{"formula": "MoSSe", "sg": "P3̄m1", "xc": "PBE+D3(BJ)", "conventional cell volume (6 atoms) [Å³]": 111.0}
{"formula": "Sc₂TiN", "sg": "Immm", "xc": "PBEsol", "volume of the unit cell (Z = 2) [Å³]": 131.8}
{"formula": "La₂AgAuGa₄", "sg": "Amm2", "xc": "r2SCAN", "unit cell volume (16 atoms) [Å³]": 338.5}
{"formula": "Al₅As₄Sb", "sg": "I4̄m2", "xc": "AM05", "unit-cell volume [Å³]": 484.2, "number of formula units Z": 2}